- SrCaZn2Si2 in P-3m1: r²SCAN color coordinate L* 78, a* value -5, CIE 1976 b* coordinate 13, chroma C* 14
- Th2Tl in I4/mcm: r²SCAN color coordinate L* 86, a* value -3, CIE 1976 b* coordinate 2, chroma C* 3
- Ag2Au3Ga in C2/c: r²SCAN color coordinate L* 92, a* value -4, CIE 1976 b* coordinate 18, chroma C* 18
- BaIn4Ga2 in Cmmm: r²SCAN color coordinate L* 88, a* value 0.00, CIE 1976 b* coordinate 0.00, chroma C* 0.00
- Sr2LaIr9 in R-3m: r²SCAN color coordinate L* 84, a* value 2, CIE 1976 b* coordinate 3, chroma C* 4
- TiMn3Co4 in Im-3m: r²SCAN color coordinate L* 77, a* value -3, CIE 1976 b* coordinate -4, chroma C* 5
- Mo3Cr in Cmmm: r²SCAN color coordinate L* 81, a* value 1, CIE 1976 b* coordinate 0.00, chroma C* 1
- Cu3ZnNi4O12 in Im-3: r2SCAN+U color coordinate L* 61, a* value 7, CIE 1976 b* coordinate -5, chroma C* 9